Sr<sub>3</sub>Cr<sub>2</sub>MoO<sub>9</sub> (P-3m1) was studied in r2SCAN+U, where its E<sub>f</sub> equals -2.8 eV per atom.
Within r²SCAN, Heusler ErPd₂Sn is found to have an E<sub>f</sub> of -0.9 eV per atom.